Simulation summary

| Crystal | Space group | Functional | Wire-grid extinction ratio at 365 nm [dB] | Wire-grid transmittance at 365 nm [%] |
|---|---|---|---|---|
| tin telluride (SnTe2) | P-3m1, trigonal | Meep, on r2SCAN | 24.3 | 68 |